We ran r2SCAN on Sr3Pd2Zn3 (Cmcm) and found that its mean Bader atomic volume of strontium is 21.4 Å³, its mean Bader atomic volume of palladium is 28.8 Å³ and its mean Bader atomic volume of zinc is 25.8 Å³.

We ran r2SCAN on MnRh5Zn6 (Immm) and found that its C11 is 299 GPa, its C12 is 142 GPa, its C13 is 82.8 GPa, its C22 is 226 GPa, its C23 is 150 GPa and its C33 is 297 GPa.

We ran r2SCAN+U on Ba2CoNbO6 (I4/mmm) and found that its root-mean-square displacement of Ba along one axis at 298 K is 0.074 Å, its root-mean-square displacement of Co along one axis at 298 K is 0.070 Å, its root-mean-square displacement of Nb along one axis at 298 K is 0.060 Å and its root-mean-square displacement of O along one axis at 298 K is 0.081 Å.

We ran r2SCAN on TiCu5 (Cmmm) and found that its average Bader charge of Ti is 1.44 e and its average Bader charge of Cu is -0.29 e.

When Sc3V2Si3 (P63/mcm) is calculated with r2SCAN (remark: metallic, and in good metals electrons carry most of the heat), the bulk-to-shear modulus ratio is 1.14, the speed of sound (longitudinal) is 7.40 km/s, the v_t is 4.71 km/s, the v_m is 5.17 km/s, the Debye temperature θ_D is 603 K and the theoretical minimum κ_L is 1.4 W/(m·K).

We ran r2SCAN on a (001) slab of Au4Cu (I4/mmm) (d_slab = 9.7 Å) and found that its surface energy γ is 1.02 J/m². In experiments on Cu0.2Au0.8 (alloy), the mean surface energy is 1.14 J/m² (1123 K).

When EuNiSi2 (Cmcm) is calculated with r2SCAN, the logarithmic volume derivative of the magnetic moment is 0.06 and the modulus of hydrostatic compression is 103 GPa.

When B2 YAl (elements: metals) is calculated with PBEsol, the E_form of the lowest-energy stoichiometric antisite pair is 1.96 eV.